Computed values

r2SCAN gives the YCo$_4$B$_4$(001) surface (P4$_2$/nmc) (outermost layer 2 Co, subsurface 2 B and, on the other side, outermost layer Y, subsurface 2 Co) an average surface formation energy of 2.26 J/m2 and a mean tensile surface stress τ (in-plane average) of 2.4 N/m.